First-principles data

According to HSE03, orthorhombic Ga3Au6NbTa2 [Cmmm] (remark: doubtful: the cell and its end members may not have kept one structure) has a mixing energy relative to NbAu2Ga and TaAu2Ga in the P4/mmm structure of -1.133 meV per atom.